Calculated properties

Sr3CrN4 (#61) / r²SCAN / energy separation between the two highest valence bands 0.00 eV
LiSiB (#216) / r²SCAN / energy separation between the two highest valence bands 0.00 eV
BaP3 (P21/c) / r²SCAN+rVV10 / energy separation between the two highest valence bands 0.00 eV
Na2In2S3 (#12) / r²SCAN / energy separation between the two highest valence bands 0.72 eV
Na2NdBiTe4 (#10) / r²SCAN+rVV10 / energy separation between the two highest valence bands 0.00 eV
AgCu2HS2O10 (#12) / r²SCAN / energy separation between the two highest valence bands 0.00 eV
SrInPaO5 (#15) / r²SCAN / energy separation between the two highest valence bands 0.16 eV
BaSnV2O8 (P-3) / r²SCAN / energy separation between the two highest valence bands 0.00 eV